DFT results

At the r²SCAN level, ThRu in Cmcm shows a unit cell volume (8 atoms) of 178.5 Å³ and a volume per atom of 22.31 Å³.

According to r²SCAN, MgAl2C2 in P3m1 has a volume of the conventional unit cell (5 atoms) of 61.30 Å³ and a volume per atom of 12.26 Å³.

At the r²SCAN level, Sc3Hf2N4 in C2/m shows a conventional cell volume (18 atoms) of 230.4 Å³ and a volume per atom of 12.80 Å³.

According to r²SCAN, Sc5Ir4In in P4/mmm has a unit cell volume of 180.2 Å³ and a number of formula units Z of 1.

According to PET-OMat-S (machine-learned potential), MoWO5 in Amm2 has a volume of the unit cell (Z = 2) of 197.0 Å³.

According to GGA-PBE, CuZnO2 in P-4m2 has a unit cell volume of 96.22 Å³ and a number of formula units Z of 2.

According to rev-vdW-DF2, TaW3Se8 in Imm2 has a conventional cell volume (24 atoms) of 501.9 Å³.

At the GGA-PBEsol level, TaNb2Si5Ge in P1 shows a unit-cell volume (9 atoms) of 131.4 Å³.

At the GGA-PBEsol level, HfTa2WC4 in R3m shows a cell volume V (hexagonal axes) of 528.7 Å³, a number of atoms in the cell of 48 and a volume per atom of 11.01 Å³.

According to optB88-vdW, BaSrHf2O6 in R3 has a unit cell volume (hexagonal axes) of 467.8 Å³, a number of formula units Z of 3 and a volume per atom of 15.59 Å³.

At the r²SCAN level, Ti5V2B6C3 in Cmmm shows a unit cell volume of 298.6 Å³, a number of atoms in the cell of 32 and a volume per atom of 9.330 Å³.

According to rVV10, SnMgSe2 in P63mc has a unit-cell volume of 234.5 Å³ and a number of formula units Z of 2.

At the r²SCAN level, NaCdOF in P4/mmm shows a unit cell volume of 253.8 Å³ and a number of formula units Z of 5.

At the PET-MAD-S 1.6 (machine-learned potential) level, K3Sb in P63/mmc shows a unit cell volume (8 atoms) of 346.0 Å³ and a volume per atom of 43.25 Å³.

At the r²SCAN level, WAlC2 in P3m1 shows a unit cell volume of 50.39 Å³ and a number of formula units Z of 1.

At the r²SCAN level, Mg2Pt5Sn in Pbam shows a volume of the unit cell (16 atoms) of 253.3 Å³ and a volume per atom of 15.83 Å³.

At the SevenNet-l3i5 (machine-learned potential) level, SrCd2As2 in P-3m1 shows a cell volume V (5 atoms) of 133.1 Å³.

At the r²SCAN level, Cr2AlGe3 in C2 shows a unit cell volume (Z = 2) of 175.7 Å³.

According to HSE, Ta5V in P-3m1 has a cell volume V of 104.1 Å³ and a number of atoms in the cell of 6.

According to MACE-MPA-0 (machine-learned potential), ordered GaAs0.75Sb0.25 in R3m has a unit-cell volume (hexagonal axes) of 603.6 Å³, a number of atoms in the cell of 24 and a volume per atom of 25.15 Å³.

At the SOGGA level, Zr4PdZn in P4/mmm shows a conventional cell volume (6 atoms) of 116.2 Å³.

At the r²SCAN level, CsRb2Ag3BiSb in R3m shows a unit cell volume (hexagonal axes) of 852.6 Å³ and a number of atoms in the cell of 24.

At the MACE-MPA-0 (machine-learned potential) level, KNaLiSb in R3m shows a volume of the unit cell (hexagonal axes, 12 atoms) of 395.2 Å³.

At the rMS-RPBEl level, ordered MgSn0.5Ge0.5Se3 in R3 shows a conventional cell volume (hexagonal axes, 30 atoms) of 725.5 Å³.

According to MACE-MPA-0 (machine-learned potential), In2GeSTe2 in Fmm2 has a cell volume V of 669.0 Å³, a number of formula units Z of 4 and a volume per atom of 27.88 Å³.

At the r²SCAN level, Ag6Mg3F10 in Cmmm shows a cell volume V of 514.5 Å³ and a number of atoms in the cell of 38.

At the r²SCAN level, ErCoSi2 in Cmcm shows a cell volume V (Z = 4) of 251.7 Å³.

At the GGA-PBEsol level, Ta3CB2 in Amm2 shows a unit cell volume of 283.5 Å³ and a number of formula units Z of 4.

At the PET-OMat-S (machine-learned potential) level, ordered Zn0.5Cd0.5S in Cm shows a unit-cell volume of 551.9 Å³, a number of atoms in the cell of 24 and a volume per atom of 23.00 Å³.

At the GGA-PBEsol level, Ti2MoC2 in P-6m2 shows a unit cell volume (10 atoms) of 118.7 Å³.

According to GGA-PBE, La3VIn4 in Cmcm has a unit cell volume (Z = 4) of 923.2 Å³.

At the PBEsol+D3(BJ) level, Cu2S in R-3m shows a cell volume (hexagonal axes) of 309.2 Å³ and a number of formula units Z of 6.